First-principles data

Crystal  Space group  Method  Energy above the ground-state hull [meV per atom]  Cohesion energy [eV per atom]  Density of states at the Fermi level [per eV per atom]  Bare electronic specific heat coefficient γ [mJ/(mol K²)]  Mass density [g cm⁻³]
Al11 Cr1 La1  C2/m  r²SCAN  26  3.79  0.41  12.5  3.60